When Pt(100) (Fm-3m) on BaZrO3(100) (Pm-3m) is calculated with r2SCAN+rVV10 (remark: this method failed a lab check: work of separation), the work of separation is 1.67 J/m².
When YB6(111) (Pm-3m) on ZnGa2O4(111) (Fd-3m) is calculated with r2SCAN+rVV10 (remark: this method failed a lab check: work of separation), the work of separation is 2.04 J/m².
We ran r2SCAN+rVV10 on W2B(101) (I4/mcm) on TaN(100) (Fm-3m) and found that its work of separation is 3.93 J/m², its minimum interfacial distance is 2.12 Å and its contact potential difference Φ(film) − Φ(substrate) is 1.36 eV.
When P-4m2 HgCdTe2(100) [zincblende (110)] on P-3m1 SrMg2N2(0001) is calculated with r2SCAN+rVV10, the work of separation is 0.60 J/m², the minimum interfacial distance is 2.15 Å and the interface dipole is 1.14 eV.
We ran r2SCAN+rVV10 on PtSi(011) (Pnma) on Sr3SiO5(100) (P4/ncc) (remark: this method failed a lab check: work of separation) and found that its work of separation is 1.48 J/m².
When HfS3(001) (P2_1/m) on MgF2(110) (P4_2/mnm) is calculated with r2SCAN+rVV10, the work of separation is 0.21 J/m², the minimum interfacial distance is 2.91 Å and the interface dipole is -0.01 eV.
When Nb2B3(010) (Cmcm) on RuSi(110) (P2_13) is calculated with r2SCAN+rVV10 (remark: this method failed a lab check: work of separation), the work of separation is 4.31 J/m².
When Ti(0001) (P6_3/mmc) on MgS(100) (Fm-3m) is calculated with r2SCAN+rVV10 (remark: this method failed a lab check: work of separation), the work of separation is 1.75 J/m².